Simulation summary

crystal; space group; system; theory; remark; result
H9Si3N; P-1; -; r2SCAN+rVV10; -; "elastic modulus c44 2.3 GPa; elastic modulus c55 1.9 GPa; elastic modulus c66 6.0 GPa; elastic modulus c14 0.6 GPa; elastic modulus c15 0.1 GPa; elastic modulus c16 -0.3 GPa"
melt-quenched amorphous Al-Mg-O (cation ratio Al:Mg = 68:32); -; -; r2SCAN meta-GGA; a learned potential made the glass; DC dielectric constant 8.860
hexagonal O₄PY; P6₂22; -; r2SCAN meta-GGA; -; "one-dimensional rms displacement of Y atoms at 298 K 0.072 angstrom; one-dimensional rms displacement of P atoms at 298 K 0.073 angstrom; one-dimensional rms displacement of O atoms at 298 K 0.096 angstrom"
zinc-blende SZn; F-43m; Al_Zn–Vac_Zn center; HSE06 hybrid DFT; -; E_bind ((Al_Zn-Vac_Zn)⁻ from Al_Zn⁺ + Vac_Zn²⁻, > 0 is attractive) 0.98 eV
TiSn2NbSe8; P3m1; -3% biaxial strain in the (0001) plane, other dimensions held; HSE06+D3(BJ); -; "average DOS within approximately ±0.4 eV of the Fermi level 0.186 states/eV per atom; strain energy Es 22.93 meV atom⁻¹; ⟨σ∥⟩ (tension positive) -5.770 GPa"
CuInMg₂S₄; I-42m; -; DFT-LDA; doubtful: it includes the strain energy of another functional's geometry; formation energy -1.03 eV per atom
Co₂LiP₂; I4/mmm; -; SevenNet-l3i5 (machine-learned potential); -; bulk modulus B 128 GPa
AsP₃; Cm; -; r2SCAN with spin–orbit coupling; -; "VB spin splitting 4 meV; coefficient α of the SOC-induced valence-band spin splitting 0.48 eV Å; spin splitting ΔCB 0.00 meV; spin-splitting coefficient α for conduction electrons 0.44 eV Å"